Na3Ba3AsSb2 [P-62m], (10-10) surface, 7.2 Å film by HSE06 → calculated minimum direct band gap 0.735 eV